Computed values

the study of doping limits (r2SCAN+rVV10, against HSE06's band edges) gives Ag₂SnTe₂Se (Cmc2₁, no. 36) a p-type doping limit above the valence-band top of -0.06 eV.